crystal	space group	case	theory	remark	no. of unpaired electrons for defect charge +2	no. of unpaired electrons for defect charge +1	no. of unpaired electrons for defect charge 0	no. of unpaired electrons for defect charge -1	no. of unpaired electrons for defect charge -2
SrHg2O2Cl2	P21/c	Hg vacancy, site 4e at 0.4 0.67 0.37	r²SCAN with HSE06 band edges	-	2	1	0.00	1	0.00
ScVO4	Cmcm	V vacancy	r²SCAN with HSE06 band edges	further charges may be stable	1	2	1	2	1